| formula | space group | method | unit-cell volume [Å³] | number of atoms in the cell |
|---|---|---|---|---|
| orthorhombic germanium | Cmcm | Tersoff (force field) | 600.9 | 24 |